Computed values

Ir2Ni5Fe (Pbam, #55) by r2SCAN → intraband plasma frequency 5.08 eV, root-mean-square Fermi velocity 3.58 ×10⁵ m/s, bulk resistivity × electron mean free path 8.62 ×10⁻¹⁶ Ω m², lowest Drude plasma frequency 4.89 eV, max. plasma freq. 5.27 eV, ρ × λ (best axis) 7.66 ×10⁻¹⁶ Ω m²
ZnAsInS4 (Imma, #74) by DD-r2SCANH → calculated minimum vertical band gap 2.298 eV
IrNiFeTa (Pmmm, #47) by r2SCAN → shear elastic modulus 126 GPa, modulus of elasticity in tension 323 GPa, Poisson's ratio ν 0.28, calculated density 15.2 g/cc, hydrostatic bulk modulus 246 GPa, A^U 0.76
ZnCuRh2 (Cm, #8) by r2SCAN → E_form -0.13 eV atom⁻¹
InZn2V (P4/mmm, #123) by r2SCAN → intraband plasma frequency 3.04 eV, root-mean-square Fermi velocity 4.09 ×10⁵ m/s, bulk resistivity × electron mean free path 24.0 ×10⁻¹⁶ Ω m², lowest Drude plasma frequency 2.78 eV, max. plasma freq. 3.51 eV, ρ × λ (best axis) 19.7 ×10⁻¹⁶ Ω m²
GaMn4CuSe8 (F-43m, #216) by r2SCAN → Cu 3d partial density of states at the Fermi level per eV per Cu atom 0.28, Mn 3d partial density of states at the Fermi level per eV per Mn atom 0.31, Ga 4s partial density of states at the Fermi level per eV per Ga atom 0.033, Ga 4p partial density of states at the Fermi level per eV per Ga atom 0.040, Se 4p partial density of states at the Fermi level per eV per Se atom 0.43
CuYCaTe2Se (Cmcm, #63) by r2SCAN with spin–orbit coupling (remark: The undoped crystal's own electrons and holes change the coefficient by 10 μV/K or more up to 10¹⁹ per cm³ at 900 K, and the second set's often at heavier doping and lower temperature too. Those values hang on the gap, and on giving electrons and holes the same relaxation time. r2SCAN usually makes a gap too narrow. HSE06 gives these bands a gap of 1.01 eV) → Seebeck coefficient at zero doping and 600 K with 1/τ(E) ∝ DOS(E) 84 uV/K, Seebeck coefficient at zero doping and 900 K with 1/τ(E) ∝ DOS(E) -33 uV/K
VHfO4 (P2/c, #13) by r2SCAN+U → elastic stiffness C44 92.1 GPa, elastic stiffness C55 97.2 GPa, elastic stiffness C66 99.1 GPa, elastic stiffness C15 12.2 GPa, elastic stiffness C25 -8.8 GPa, elastic stiffness C35 -14.2 GPa
AlAu7 (Fm-3m, #225) by r2SCAN → elastic stiffness C11 170 GPa, elastic stiffness C12 144 GPa, elastic stiffness C44 27.2 GPa
zeta-V2O5 by r2SCAN → E_form -2.46 eV atom⁻¹; vs measured: V2O5 (Pmmn): formation enthalpy -370.6 kcal/mol (298.15 K)
RuKP (P4/nmm, #129) by r2SCAN+rVV10 → DOS at the Fermi level 0.34 per eV per atom
Pt2CuAg2O6 (C2/m, #12) by r2SCAN+U → paramagnetic Curie temperature θp -4.2 K